Crystal & Space group & System & Functional & Remark & E_surf [J/m²] & expt. \\
\hline
CrN & Cmcm & (111) surface, ending in half a plane of Cr over N & r2SCAN meta-GGA & - & 2.86 & - \\
Ca3Pb2Si3O11 & P3 & (10-10) face & r2SCAN meta-GGA & - & 0.82 & - \\
TiS & I41md & (100) surface, 11.2 Å film & rev-vdW-DF2 & doubtful: it includes the strain energy of another functional's geometry & 2.12 & - \\
BaAg2F4 & Pnma & (012) face & r2SCAN meta-GGA & - & 0.43 & - \\
α-Ti & P63/mmc & (11-22) surface & r2SCAN meta-GGA & - & 2.27 & Ti (P63/mmc): mean surface energy = 1.7 J/m² \\
ZrRuCoGa & F-43m & (110) face, thickness t = 10.8 Å & PET-OMat-S (machine-learned potential) & - & 1.85 & - \\
PtMoO5 & P21/c & (010) face & r2SCAN meta-GGA & - & 1.03 & - \\
La5Te5S2 & C2/m & (101) face & r²SCAN+rVV10 & - & 0.57 & - \\
MnCoGa & P3m1 & (01-11) face & r2SCAN meta-GGA & - & 1.92 & - \\
Hf3TaO & Pm-3m & (100) face & r2SCAN meta-GGA & - & 1.95 & - \\
Mn3Ni & P63/mmc & (10-10) face, thickness t = 12.8 Å & PET-OMat-S (machine-learned potential) & - & 2.61 & - \\
Ca3Cu4Zn4 & Immm & (010) face & r2SCAN meta-GGA & perhaps lowered by a distortion & 0.83 & - \\
YPd & Pnma & (001) face & r2SCAN meta-GGA & - & 1.22 & - \\
Nd2Zn6PbGe2 & Amm2 & (131) surface & r2SCAN meta-GGA & - & 0.82 & - \\
Y2ZnSi3 & Fddd & (100) face & r2SCAN meta-GGA & - & 1.10 & - \\
lanthanum platinum borocarbide (LaPt2B2C) & I4/mmm & (101) face, half a layer of La termination above Pt & r2SCAN meta-GGA & - & 1.54 & - \\
La3As2S & Immm & (010) face & r2SCAN meta-GGA & - & 0.65 & - \\
orthorhombic perovskite potassium cadmium fluoride & - & (001) face, 2 F termination above F & r2SCAN meta-GGA & - & 0.52 & - \\
Y5HfN6 & C2/m & (131) face, N termination above Y5HfN4 & r2SCAN meta-GGA & - & 1.22 & - \\
Zn2Sn2AsP3 & C2 & (20-1) face & r2SCAN meta-GGA & - & 0.78 & - \\
calcium metagermanate perovskite & Pnma & (111) face & r2SCAN meta-GGA & - & 1.19 & - \\
Cu4Al & I4/m & (100) face, thickness t = 8.6 Å & PET-OMat-S (machine-learned potential) & - & 1.70 & - \\
MgAl2Se4 & Pnma & (121) face & r²SCAN+rVV10 & - & 0.61 & - \\
YScAl & Cmcm & (110) surface & r2SCAN meta-GGA & - & 1.29 & - \\
Ga4BiAs3 & Amm2 & (010) face, half a layer of As termination above Ga & r²SCAN+rVV10 & - & 0.76 & - \\
Mn12Ge5 & R32 & (10-11) face & r2SCAN meta-GGA & - & 1.36 & - \\
NbRhNi & Amm2 & (100) face, thickness t = 5.8 Å & DFT (PBEsol) & - & 2.63 & - \\
Ti2Nb3Mo4 & P-3m1 & (02-23) surface & r²SCAN+rVV10 & - & 3.07 & - \\
aluminum chloride (AlCl3) & R-3c & (11-23) face & r2SCAN meta-GGA & - & 0.11 & - \\
lanthanum diarsenide (LaAs2) & P21/c & (11-1) face & r2SCAN meta-GGA & - & 0.74 & - \\
TiCu3 & Pmmn & (100) face, thickness t = 4.3 Å & r2SCAN meta-GGA & - & 1.77 & - \\
GdNi2Al3 & P6/mmm & (30-31) face & r2SCAN meta-GGA & - & 1.66 & - \\